First-principles data

Task: estimate the r2SCAN+rVV10 result for YAgTe2 (space group P3m1).
Answer: Ag 4d orbital occupancy per atom 9.9, centre of gravity of the occupied Ag 4d states with respect to the top of the valence band -4.13 eV, Y 4d orbital occupancy per atom 1.9, Te 5s orbital occupancy per atom 1.7, centre of gravity of the occupied Te 5s states with respect to the top of the valence band -10.99 eV and Te 5p orbital occupancy per atom 4.7

Q: What does DFT-r2SCAN give for YRh2Ga (space group Fm-3m, #225)?
A: The L* (CIELAB colour) is 71, the a* (CIELAB colour) is 6, the colour coordinate b* is -6 and the CIE 1976 a,b chroma is 8.